intermetallic Sr2Ca8Mg (P4/mmm) by r²SCAN -> strontium 4d density of states at the Fermi energy per eV per strontium atom 1.17, calcium 3d density of states at the Fermi energy per eV per calcium atom 0.80